DFT results

Ba2Rh2Ga3 (P21/c, no. 14); DFT-r2SCAN; E_hull: 50 meV/atom; E_coh: 3.98 eV/atom; density of states at the Fermi level: 0.62 per eV per atom; γ_band: 10.29 mJ/(mol K²); mass per unit volume: 6.35 g/cm^3
BaIr3Ga2 (P6/mmm, no. 191); DFT-r2SCAN; E_hull: 47 meV/atom; E_coh: 5.34 eV/atom; density of states at the Fermi level: 0.50 per eV per atom; γ_band: 7.08 mJ/(mol K²); mass per unit volume: 12.86 g/cm^3; spin-orbit-corrected formation energy per atom: -0.470 eV/atom
Cs2Ti(IO3)6 (R-3, no. 148); DFT-r2SCAN; phonon entropy at 50 K: 100 J/(mol K); phonon entropy at 100 K: 256 J/(mol K); phonon entropy at 200 K: 513 J/(mol K); phonon entropy at 298 K: 710 J/(mol K); phonon entropy at 600 K: 1118 J/(mol K); phonon entropy at 1000 K: 1444 J/(mol K)
RbPd2F5 (Imma, no. 74); DFT-r2SCAN; phonon entropy at 50 K: 36.0 J/(mol K); phonon entropy at 100 K: 91.2 J/(mol K); phonon entropy at 200 K: 181.6 J/(mol K); phonon entropy at 298 K: 247.2 J/(mol K); phonon entropy at 600 K: 376.8 J/(mol K); phonon entropy at 1000 K: 476.8 J/(mol K)